| formula | symmetry | case | method | result |
|---|---|---|---|---|
| Ca2MgPt4Sn3 | P-4m2 | - | DFT (r2SCAN) | real part of the dielectric constant at a wavelength of 633 nm -8.4; imaginary part of the relative permittivity at 633 nm 8.7 |
| Hf4ZrMo | C2/m | - | DFT (r2SCAN) | shortest Hf–Mo distance 2.76 Å; shortest Hf–Zr distance 3.07 Å |
| InZrN2 | Imma | - | MACE-MPA-0 (machine-learned potential) | E_f -0.55 eV per atom |
| half-Heusler LiMgAs | - | electrons in the conduction band | r2SCAN + spin-orbit coupling | Seebeck coefficient S at T = 900 K and doping concentration 1e+18 cm⁻³ -586 uV/K; Seebeck coefficient S at T = 900 K and doping concentration 1e+19 cm⁻³ -389 uV/K; Seebeck coefficient S at T = 900 K and doping concentration 1e+20 cm⁻³ -200 uV/K; Seebeck coefficient S at T = 900 K and doping concentration 1e+21 cm⁻³ -65 uV/K |
| CsMnUS4 (cesium manganese uranium sulfide) | #11 | - | r2SCAN+rVV10 | Mn spin moment magnitude (with SOC) 3.56 Bohr magnetons; U spin moment magnitude (with SOC) 1.73 Bohr magnetons; net spin magnetisation including spin-orbit coupling 5.90 μB per formula unit |
| ScTiRuO6 (scandium titanium ruthenium oxide) | #163 | - | DFT (r2SCAN) | average partial charge on scandium by Bader partitioning 2.19 e; average partial charge on titanium by Bader partitioning 2.34 e; average partial charge on ruthenium by Bader partitioning 2.13 e; average partial charge on oxygen by Bader partitioning -1.11 e |
| Ni2Si (nickel silicide) | #189 | (10-10) surface plane, Ni-terminated, with Si, Ni and Ni2Si beneath | DFT (r2SCAN) | directionally averaged tensile surface stress 4.0 N/m |
| Sr2PtCu | R3m | - | r2SCAN+rVV10 | reflectance at 450 nm 35 %; reflectance at 550 nm 40 %; reflectance at 633 nm 48 %; reflectance at 650 nm 51 % |
| K2NaNpO4 (potassium sodium neptunium oxide) | #10 | - | r2SCAN shifted to the HSE06 gap | RI (long-wavelength limit) 1.81; ion-clamped dielectric constant 3.29; 589 nm refractive index 1.86; birefringence in the long-wavelength limit 0.201; 589 nm birefringence 0.270; Abbe number V_d 19 |
| UPuO4 (uranium plutonium oxide) | #166 | - | r2SCAN+U shifted to the HSE06 gap | n_⊥c (λ = 589 nm) 2.41; n (E ∥ c, λ = 589 nm) 0.91 |
| BiZn6Al6Ir5O24 | #164 | - | DFT (r2SCAN) | shear modulus 74 GPa; Young modulus 194 GPa |
| ZrNiGe (zirconium nickel germanide) | #62 | - | DFT (r2SCAN) | bulk modulus 163 GPa |
| Y3PdPt2In3 | P-62m | - | DFT (r2SCAN) | PDOS(E_F) of yttrium 4d orbitals per eV per atom of Y 0.97; PDOS(E_F) of palladium 4d orbitals per eV per atom of Pd 0.19; PDOS(E_F) of platinum 5d orbitals per eV per atom of Pt 0.20; PDOS(E_F) of indium 5s orbitals per eV per atom of In 0.025; PDOS(E_F) of indium 5p orbitals per eV per atom of In 0.72 |
| Sc-Rh-Ir-Zn compound ScRhIrZn | #47 | - | DFT (r2SCAN) | main component V_zz of the EFG tensor at Sc 1.35 ×10²¹ V/m²; electric field gradient asymmetry η at the scandium nucleus 0.90; Sc NQCC (absolute value) 7.16 MHz; highest-frequency Sc NQR line 1.40 MHz; main component V_zz of the EFG tensor at Rh -8.83 ×10²¹ V/m²; electric field gradient asymmetry η at the rhodium nucleus 0.48 |
| Zr4CoPd | P4/mcc | - | DFT (r2SCAN) | interband ε_2 averaged over 800–2500 nm 59 |
| AlTe | R3m | - | r2SCAN+rVV10 and r2SCAN | 11 component of the elastic stiffness tensor in Voigt notation 77.7 GPa; 12 component of the elastic stiffness tensor in Voigt notation 20.7 GPa; 13 component of the elastic stiffness tensor in Voigt notation 8.9 GPa; 33 component of the elastic stiffness tensor in Voigt notation 27.7 GPa; 44 component of the elastic stiffness tensor in Voigt notation 8.4 GPa; 14 component of the elastic stiffness tensor in Voigt notation 2.1 GPa |